crystal	space group	system	theory	remark	result	experimental value
B1 MgO	-	p-type carriers	r²SCAN + spin-orbit coupling	-	Seebeck coefficient at 900 K and a carrier concentration of 1e+18 cm⁻³ 854 μV/K; Seebeck coefficient at 900 K and a carrier concentration of 1e+19 cm⁻³ 656 μV/K; Seebeck coefficient at 900 K and a carrier concentration of 1e+20 cm⁻³ 458 μV/K; Seebeck coefficient at 900 K and a carrier concentration of 1e+21 cm⁻³ 264 μV/K	-
Cu₃Zn₂	No. 12	-	r2SCAN meta-GGA	-	L* 91; redness (a*) 7; b* value 31; chroma C* 31	-
K₂CeTeO₆	No. 225	-	r2SCAN meta-GGA	-	modulus of rigidity 77.0 GPa; Young's modulus 195 GPa; negative ratio of transverse to axial strain 0.27; mass per unit volume 5.08 g cm⁻³; bulk modulus of elasticity 139 GPa; A_U 0.47	-
ZnV₃O₇	No. 2	Zn 2p3/2 XPS peak	r²SCAN+U	-	binding energy relative to the valence band maximum 1023.36 eV	-
MgHfNi₂Bi₂	No. 122	temp. 300 K	r2SCAN meta-GGA	-	lattice heat conductivity 7.3 W/m-K; lattice thermal conductivity without isotope scattering 7.3 W/m-K; lattice thermal conductivity κ_L for 100 nm grains 4.2 W/m-K; thermal diffusivity due to phonons 3.7 mm²/s; C_V per unit volume 1.99 MJ/(m³ K); heat-capacity-weighted anharmonic phonon linewidth as a percentage of frequency 0.78	-
VRuIr2O8	Immm	-	MN15-L	doubtful: the cells may be in different spin or electronic states, so their differences needn't come from the stated change	DOS within ~0.4 eV of E_F 0.403 states/eV per atom	-
NaNpTaO₆	No. 163	-	r2SCAN meta-GGA	-	hole effective mass along the c axis 32 m0	-
Li₂DyYS₄	No. 10	-	HSE06 hybrid DFT	4f levels left out	theoretical minimum direct energy gap 2.87 eV	-
Mg2ZnBeTe4	Pc	-	HSE06 hybrid DFT	-	theoretical bandgap 3.18 eV	-
Mo₃Ru₄Ti	No. 139	-	PET-OMat-S (machine-learned potential)	-	bulk modulus B 243 GPa	-
Zn₂SnGeN₄	No. 31	-	r2SCAN meta-GGA	-	barrier height for polarisation switching, upper bound 249 meV atom⁻¹; polar double-well depth (upper bound) 249 meV atom⁻¹; energy of the nonpolar reference structure relative to the polar phase 249 meV atom⁻¹	-
ordered CdTe₀.₅Se₀.₅	No. 160	-	r²SCAN+rVV10	-	maximum phonon wavenumber 196 cm-1; ω_LO,max at Γ 196 cm-1; average phonon frequency ⟨ω⟩ 111 cm-1; equivalent Debye temperature for the first phonon frequency moment 213 K; width of the widest forbidden frequency range between phonon bands 8 cm-1; vibrational zero-point energy 20.6 meV atom⁻¹	CdTe0.5Se0.5 (alloy, wurtzite, P63mc): zone-centre LO phonon = 157 cm⁻¹ (single crystal, 300 K, CdTe-like mode, average of A1 and E1, far-infrared reflectivity)
C14H14CdN6O3S2	C2/c	-	r²SCAN+rVV10 shifted to the HSE06 gap	-	zero-frequency electronic refractive index 1.81; electronic dielectric constant 3.26; real refractive index (589 nm) 1.85; optical birefringence (λ → ∞) 0.373; refractive-index anisotropy at 589 nm 0.411; reciprocal dispersive power 23	-
C12H8O2S	C2/c	-	rVV10	-	electron band mass 3.56 m0	-
SrRhPdSnSb	P4/nmm	-	r2SCAN meta-GGA	-	tin 5p occupation number per atom 2.8; DOS-weighted average of E − E_F over occupied Sn 5p states -2.95 eV; antimony 5s occupation number per atom 1.6; DOS-weighted average of E − E_F over occupied Sb 5s states -9.85 eV; antimony 5p occupation number per atom 3.7; DOS-weighted average of E − E_F over occupied Sb 5p states -3.24 eV	-
Y₃ScO₆	No. 148	zirconium-for-scandium substitution, site 3b, x/a = 0, y/b = 0, z/c = 0.5	r²SCAN with HSE06 band edges	-	trap level E_t − E_v (0/+1) 5.24 eV; trap depth E_c − E_t (0/+1) 0.97 eV; trap level E_t − E_v (−1/0) 5.48 eV; trap depth E_c − E_t (−1/0) 0.74 eV; trap level E_t − E_v (−2/−1) 5.94 eV; trap depth E_c − E_t (−2/−1) 0.28 eV	-
Ba₄BiTe₃	No. 221	-	r²SCAN+rVV10	-	L* 52; redness (a*) -1; b* value -5; chroma C* 5	-
YIn₃Te₄	No. 166	-	r²SCAN+rVV10	-	mean imaginary dielectric constant ε₂ due to interband transitions at wavelengths of 800 to 2500 nm 13	-
Sc₆AgIn₅	No. 10	-	r2SCAN meta-GGA	-	average net Bader charge per Sc atom 1.36 e; average net Bader charge per Ag atom -1.29 e; average net Bader charge per In atom -1.37 e	-
AgVO(AsO₄)	No. 15	-	r²SCAN+U	-	magnetic moment per atom 0.00 μB/atom	-
wurtsalt ZnZrN₂	-	-	DFT (PBEsol)	-	mean atomic volume 12.1 Å³ per atom	-
Na₂CaCdSb₂	No. 26	Sb-121 Mossbauer data	r²SCAN+rVV10	-	average isomer shift relative to InSb 1.05 mm/s	-
layered LiRhO₂	-	-	r2SCAN meta-GGA	-	average energy of the polar longitudinal-optic modes 57 meV	-
RbPbRhCl₆	No. 149	-	r²SCAN + spin-orbit coupling	-	spin-orbit-induced spin splitting in the valence band 53 meV; spin-splitting coefficient α_VB 0.24 eV Å; spin splitting Δ_CB 6 meV; conduction-band spin-splitting coefficient α 0.07 eV Å	-
Mo₆B₃C	No. 38	-	rVV10	-	DOS within ~0.2 eV of E_F 0.541 states/eV per atom	-
Ca₄PbTe₅	No. 139	shear strain of +3.6% between the [100] and [001] directions	DFT (PBEsol)	-	lowest zone-center optical phonon frequency (negative if imaginary) 26.81 cm-1	-
Ag₄Zn₃	No. 191	-	r2SCAN meta-GGA	-	electronic density of states at the Fermi level N(E_F) 0.36 per eV per atom	-
Mo₂Al₈Si	No. 12	-	r2SCAN meta-GGA	-	ρ × λ (worst axis) 27.8 ×10⁻¹⁶ Ω m²	-
Cu2CdSnSe3Te	Cm	-1.5% biaxial strain in the (010) plane	BEEF-vdW	-	energy difference ΔE with respect to the unstrained lattice 3.179 meV atom⁻¹; mean in-plane stress σ_∥ (positive = tensile) -1.190 GPa	-
orthorhombic LaYO₃(100) deposited on tetragonal Ba₂SnO₄(001)	-	-	r²SCAN+rVV10 with HSE06 band edges	-	ΔE_v (LaYO₃ relative to Ba₂SnO₄) -0.173 eV; ΔE_c (LaYO₃ relative to Ba₂SnO₄) 1.76 eV	-
TaZnAl2	P4/mmm	neutral Ta-on-Al antisite, 32-atom cell, from the pure elements	BEEF-vdW	-	formation enthalpy 0.32 eV	-
Cu₃POSe₃	No. 8	-	r²SCAN shifted to the HSE06 gap	-	theoretical optical absorption onset relative to E_g 0.42 eV; optical absorption edge at 10 μm⁻¹ (direct transitions only) 2.50 eV; direct-transition absorption coefficient α(589 nm) 5.2 per μm; theoretical maximum power conversion efficiency of a 0.5 μm thick solar cell from direct absorption 21.0 %	-